Calculated properties

crystal	symmetry	theory	magnetic moment [μB/formula unit]
CdZnBe2Te4	I-4	DFT-r2SCAN	0.00
elpasolite dipotassium sodium hexafluoroaluminate	-	r2SCAN+U	0.00